First-principles data

At the PBEsol level, dilanthanum tricarbide in C2/m shows a logarithmic average phonon frequency ω_log of 18.8 meV, a λL (clean limit) of 55 nm, a superconducting coherence length in the clean limit of 90 nm, a superconducting gap anisotropy on the Fermi surface of 75 % and an electron–phonon coupling constant times mean square phonon energy of 830 meV².
According to PBEsol, Ti₃NbCN₃ in R3m has a logarithmic average phonon frequency ω_log of 33.1 meV, a λL (clean limit) of 41 nm, a superconducting coherence length in the clean limit of 68 nm, a superconducting gap anisotropy on the Fermi surface of 40 % and an electron–phonon coupling constant times mean square phonon energy of 1153 meV².